Calculations on Nb4AlGeC2 (P-6m2) with HSE06 yield a unit cell volume of 114.0 Å³ and a number of atoms in the cell of 8.
Calculations on Pb₂SSe (Pmn2₁) with LDA yield a unit cell volume of 206.4 Å³ and a number of atoms in the cell of 8.
Calculations on CdZn4Te5 (I-4m2) with Stillinger-Weber (force field) yield a unit cell volume (20 atoms) of 588.8 Å³.
Calculations on TiWN₂ (P3m1) with r²SCAN yield a unit cell volume (8 atoms) of 95.08 Å³.